Calculations on Hf6Ni16Ge7 [Fm-3m] with DFT-r2SCAN yield a phonon entropy Sph(50 K) of 64 J/(mol K), a phonon entropy Sph(100 K) of 267 J/(mol K), a phonon entropy Sph(200 K) of 638 J/(mol K), a phonon entropy Sph(298 K) of 899 J/(mol K), a phonon entropy Sph(600 K) of 1386 J/(mol K) and a phonon entropy Sph(1000 K) of 1752 J/(mol K).
Calculations on Rb2AgNbS4 [Fddd] with r2SCAN+rVV10 yield a phonon entropy Sph(50 K) of 62.4 J/(mol K), a phonon entropy Sph(100 K) of 137.6 J/(mol K), a phonon entropy Sph(200 K) of 242.4 J/(mol K), a phonon entropy Sph(298 K) of 313.6 J/(mol K), a phonon entropy Sph(600 K) of 447.2 J/(mol K) and a phonon entropy Sph(1000 K) of 547.2 J/(mol K).
With r2SCAN+U, we obtain for GaTiF6 [P-1] a phonon entropy Sph(50 K) of 11.2 J/(mol K), a phonon entropy Sph(100 K) of 44.0 J/(mol K), a phonon entropy Sph(200 K) of 117.6 J/(mol K), a phonon entropy Sph(298 K) of 177.6 J/(mol K), a phonon entropy Sph(600 K) of 303.2 J/(mol K) and a phonon entropy Sph(1000 K) of 401.6 J/(mol K).
With r2SCAN+rVV10, we obtain for GeSb [C2/m] a phonon entropy Sph(50 K) of 12.6 J/(mol K), a phonon entropy Sph(100 K) of 31.0 J/(mol K), a phonon entropy Sph(200 K) of 59.0 J/(mol K), a phonon entropy Sph(298 K) of 77.4 J/(mol K), a phonon entropy Sph(600 K) of 111.4 J/(mol K) and a phonon entropy Sph(1000 K) of 136.6 J/(mol K).
In the lab, Ho2O3 (Ia-3) shows a standard entropy of 158.3 J/(mol K) (298 K). Calculations on cubic holmium sesquioxide (Ho2O3) with DFT-r2SCAN yield a phonon entropy Sph(50 K) of 8.0 J/(mol K), a phonon entropy Sph(100 K) of 29.0 J/(mol K), a phonon entropy Sph(200 K) of 73.0 J/(mol K), a phonon entropy Sph(298 K) of 110.0 J/(mol K), a phonon entropy Sph(600 K) of 187.5 J/(mol K) and a phonon entropy Sph(1000 K) of 249.0 J/(mol K).
With DFT-r2SCAN, we obtain for Ag6BiF12 [P-1] a phonon entropy Sph(50 K) of 108 J/(mol K), a phonon entropy Sph(100 K) of 264 J/(mol K), a phonon entropy Sph(200 K) of 509 J/(mol K), a phonon entropy Sph(298 K) of 676 J/(mol K), a phonon entropy Sph(600 K) of 996 J/(mol K) and a phonon entropy Sph(1000 K) of 1233 J/(mol K).
With DFT-r2SCAN, we obtain for silver fluorophosphate (Ag2PO3F) [C2/c] a phonon entropy Sph(50 K) of 37.1 J/(mol K), a phonon entropy Sph(100 K) of 84.0 J/(mol K), a phonon entropy Sph(200 K) of 151.9 J/(mol K), a phonon entropy Sph(298 K) of 200.9 J/(mol K), a phonon entropy Sph(600 K) of 302.4 J/(mol K) and a phonon entropy Sph(1000 K) of 386.4 J/(mol K).
With DFT-r2SCAN, we obtain for Ca2P2S6 [P21/c] a phonon entropy Sph(50 K) of 24 J/(mol K), a phonon entropy Sph(100 K) of 83 J/(mol K), a phonon entropy Sph(200 K) of 191 J/(mol K), a phonon entropy Sph(298 K) of 271 J/(mol K), a phonon entropy Sph(600 K) of 430 J/(mol K) and a phonon entropy Sph(1000 K) of 554 J/(mol K).
Measurements on V2N (P-31m) find a standard entropy of 53.4 J/(mol K) (298 K). Calculations on hexagonal divanadium nitride (V2N) with DFT-r2SCAN yield a phonon entropy Sph(50 K) of 0.9 J/(mol K), a phonon entropy Sph(100 K) of 8.1 J/(mol K), a phonon entropy Sph(200 K) of 29.7 J/(mol K), a phonon entropy Sph(298 K) of 49.5 J/(mol K), a phonon entropy Sph(600 K) of 93.6 J/(mol K) and a phonon entropy Sph(1000 K) of 129.9 J/(mol K).
Calculations on PbThI6 [P-31c] with r2SCAN+rVV10 yield a phonon entropy Sph(50 K) of 132.0 J/(mol K), a phonon entropy Sph(100 K) of 245.6 J/(mol K), a phonon entropy Sph(200 K) of 376.0 J/(mol K), a phonon entropy Sph(298 K) of 454.4 J/(mol K), a phonon entropy Sph(600 K) of 592.8 J/(mol K) and a phonon entropy Sph(1000 K) of 695.2 J/(mol K).
Calculations on K2NaCo(NO2)6 [Fm-3] with r2SCAN+U yield a phonon entropy Sph(50 K) of 44 J/(mol K), a phonon entropy Sph(100 K) of 152 J/(mol K), a phonon entropy Sph(200 K) of 334 J/(mol K), a phonon entropy Sph(298 K) of 471 J/(mol K), a phonon entropy Sph(600 K) of 761 J/(mol K) and a phonon entropy Sph(1000 K) of 1012 J/(mol K).
Calculations on trimanganese tellurate (Mn3TeO6) [R-3] with r2SCAN+U yield a phonon entropy Sph(50 K) of 11 J/(mol K), a phonon entropy Sph(100 K) of 47 J/(mol K), a phonon entropy Sph(200 K) of 131 J/(mol K), a phonon entropy Sph(298 K) of 202 J/(mol K), a phonon entropy Sph(600 K) of 353 J/(mol K) and a phonon entropy Sph(1000 K) of 475 J/(mol K).